Simulation summary

We ran r2SCAN+rVV10 on ordered GaSb₀.₇₅As₀.₂₅ [I4̄2m] and found that its C_V,m at 50 K is 16.8 J/(mol K), its C_V,m at 100 K is 32.8 J/(mol K), its C_V,m at 200 K is 44.2 J/(mol K), its C_V,m at 298 K is 47.2 J/(mol K), its C_V,m at 600 K is 49.2 J/(mol K) and its C_V,m at 1000 K is 49.6 J/(mol K). We ran r2SCAN meta-GGA on Mn₂AlCr₃S₈ [R3̄m] and found that its C_V,m at 50 K is 43 J/(mol K), its C_V,m at 100 K is 144 J/(mol K), its C_V,m at 200 K is 265 J/(mol K), its C_V,m at 298 K is 307 J/(mol K), its C_V,m at 600 K is 337 J/(mol K) and its C_V,m at 1000 K is 344 J/(mol K). We ran r2SCAN meta-GGA on monoclinic YAM (Y4Al2O9) and found that its C_V,m at 50 K is 38 J/(mol K), its C_V,m at 100 K is 111 J/(mol K), its C_V,m at 200 K is 222 J/(mol K), its C_V,m at 298 K is 280 J/(mol K), its C_V,m at 600 K is 344 J/(mol K) and its C_V,m at 1000 K is 362 J/(mol K). When CuMg5O6 [C2/m] is calculated with r2SCAN meta-GGA, the C_V,m at 50 K is 10 J/(mol K), the C_V,m at 100 K is 61 J/(mol K), the C_V,m at 200 K is 169 J/(mol K), the C_V,m at 298 K is 226 J/(mol K), the C_V,m at 600 K is 278 J/(mol K) and the C_V,m at 1000 K is 292 J/(mol K). When rubidium 2-thiobarbiturate (RbC4O2N2H3S) [C2/m] is calculated with r2SCAN meta-GGA, the C_V,m at 50 K is 48 J/(mol K), the C_V,m at 100 K is 82 J/(mol K), the C_V,m at 200 K is 121 J/(mol K), the C_V,m at 298 K is 153 J/(mol K), the C_V,m at 600 K is 228 J/(mol K) and the C_V,m at 1000 K is 272 J/(mol K). When CrFeP [Pnma] is calculated with r2SCAN meta-GGA, the C_V,m at 50 K is 4.5 J/(mol K), the C_V,m at 100 K is 24.3 J/(mol K), the C_V,m at 200 K is 51.9 J/(mol K), the C_V,m at 298 K is 62.7 J/(mol K), the C_V,m at 600 K is 71.4 J/(mol K) and the C_V,m at 1000 K is 73.5 J/(mol K). When Ca2H3Br [P-3m1] is calculated with r2SCAN meta-GGA, the C_V,m at 50 K is 27.0 J/(mol K), the C_V,m at 100 K is 54.0 J/(mol K), the C_V,m at 200 K is 76.8 J/(mol K), the C_V,m at 298 K is 94.2 J/(mol K), the C_V,m at 600 K is 126.0 J/(mol K) and the C_V,m at 1000 K is 139.8 J/(mol K). We ran r2SCAN meta-GGA on SrCuSn₂ [Cmcm] and found that its C_V,m at 50 K is 48.8 J/(mol K), its C_V,m at 100 K is 80.0 J/(mol K), its C_V,m at 200 K is 94.0 J/(mol K), its C_V,m at 298 K is 97.2 J/(mol K), its C_V,m at 600 K is 99.2 J/(mol K) and its C_V,m at 1000 K is 99.6 J/(mol K). We ran r2SCAN+rVV10 on Rb₄CdCl₆ [R3̄c] and found that its C_V,m at 50 K is 133 J/(mol K), its C_V,m at 100 K is 217 J/(mol K), its C_V,m at 200 K is 257 J/(mol K), its C_V,m at 298 K is 266 J/(mol K), its C_V,m at 600 K is 273 J/(mol K) and its C_V,m at 1000 K is 274 J/(mol K). When CoMnSe₂ [P4̄m2] is calculated with r2SCAN+rVV10, the C_V,m at 50 K is 34.0 J/(mol K), the C_V,m at 100 K is 66.8 J/(mol K), the C_V,m at 200 K is 88.8 J/(mol K), the C_V,m at 298 K is 94.4 J/(mol K), the C_V,m at 600 K is 98.4 J/(mol K) and the C_V,m at 1000 K is 99.2 J/(mol K). When LiSrCoF₆ [P2₁/c] is calculated with r2SCAN+U, the C_V,m at 50 K is 38.7 J/(mol K), the C_V,m at 100 K is 95.4 J/(mol K), the C_V,m at 200 K is 162.9 J/(mol K), the C_V,m at 298 K is 190.8 J/(mol K), the C_V,m at 600 K is 215.1 J/(mol K) and the C_V,m at 1000 K is 220.5 J/(mol K). We ran r2SCAN meta-GGA on tetragonal silicon disulfide (SiS2) [I4̄2d] and found that its C_V,m at 50 K is 12.0 J/(mol K), its C_V,m at 100 K is 28.8 J/(mol K), its C_V,m at 200 K is 50.1 J/(mol K), its C_V,m at 298 K is 60.6 J/(mol K), its C_V,m at 600 K is 70.8 J/(mol K) and its C_V,m at 1000 K is 73.2 J/(mol K). In experiments on SiS2 (Ibam), the heat capacity is 77.5 J/(mol K) (298 K). We ran r2SCAN meta-GGA on rhombohedral erbium oxyfluoride (ErOF) and found that its C_V,m at 50 K is 10.5 J/(mol K), its C_V,m at 100 K is 28.2 J/(mol K), its C_V,m at 200 K is 51.3 J/(mol K), its C_V,m at 298 K is 61.5 J/(mol K), its C_V,m at 600 K is 71.1 J/(mol K) and its C_V,m at 1000 K is 73.5 J/(mol K). We ran r2SCAN+U+rVV10 on AuTiF₆ [P1̄] and found that its C_V,m at 50 K is 45.6 J/(mol K), its C_V,m at 100 K is 91.2 J/(mol K), its C_V,m at 200 K is 142.4 J/(mol K), its C_V,m at 298 K is 167.2 J/(mol K), its C_V,m at 600 K is 189.6 J/(mol K) and its C_V,m at 1000 K is 196.0 J/(mol K). When pyrochlore lanthanum zirconate (La2Zr2O7) is calculated with r2SCAN meta-GGA, the C_V,m at 50 K is 40 J/(mol K), the C_V,m at 100 K is 101 J/(mol K), the C_V,m at 200 K is 184 J/(mol K), the C_V,m at 298 K is 222 J/(mol K), the C_V,m at 600 K is 258 J/(mol K) and the C_V,m at 1000 K is 268 J/(mol K). When LaY₃Se₆ [P2₁/m] is calculated with r2SCAN+rVV10, the C_V,m at 50 K is 91 J/(mol K), the C_V,m at 100 K is 181 J/(mol K), the C_V,m at 200 K is 229 J/(mol K), the C_V,m at 298 K is 240 J/(mol K), the C_V,m at 600 K is 247 J/(mol K) and the C_V,m at 1000 K is 249 J/(mol K).